BaSr2O3 (P-3m1); LDA (remark: doubtful); hole effective mass m_h* harmonically averaged over directions: 1.091 m_0
Ca2PbSe3 (#164); LDA; hole effective mass m_h* harmonically averaged over directions: 0.315 m_0